Computed values

| Crystal | Symmetry | Theory | Formation energy from the elements [eV per atom] |
|---|---|---|---|
| Ag₂TcCl₆ | P-31m, trigonal | r2SCAN+rVV10 | -0.89 |